Calculated properties

When InGa3Al4N8 (P3m1, No. 156) (+1.5% strain applied along the [0001] axis) is calculated with HSE, the calculated energy band gap is 2.44 eV.

We ran r²SCAN on Ti8Al2Pb3N4 (Pm, No. 6) and found that its calculated energy band gap is 0.00 eV.

When Ca2MgRhO6 (C2/m, No. 12) is calculated with HSE, the calculated energy band gap is 1.30 eV.

When Sr2YbRuO6 (P21/c) is calculated with HSE, the calculated energy band gap is 2.74 eV.

We ran HSE on Ni6RhCu (Fmmm) and found that its calculated energy band gap is 0.00 eV.

When Ti2PSe2 (C2/m) is calculated with r²SCAN, the calculated energy band gap is 0.00 eV.

We ran HSE12 on InGaSe3 (P2_1/m, No. 11) and found that its calculated energy band gap is 1.46 eV.

When CuMoO4 (Cmcm, No. 63) is calculated with r²SCAN, the calculated energy band gap is 0.76 eV.

We ran HSE on C12H14O4Zn (Cc, No. 9) and found that its calculated energy band gap is 6.37 eV.

When Sr2IrPtSi2 (P-4m2) is calculated with HSE, the calculated energy band gap is 0.00 eV.

We ran HSE on Ag2AsS3 (Imm2, No. 44) (-4.5% (100) biaxial strain) (remark: doubtful: it relaxed to a cell whose proportions differ from the given one's by over 8%) and found that its calculated energy band gap is 0.00 eV.

We ran optPBE-vdW on Ag2HgGeTe4 (I-42m) (+1.5% biaxial strain in the (100) plane) and found that its calculated energy band gap is 0.00 eV.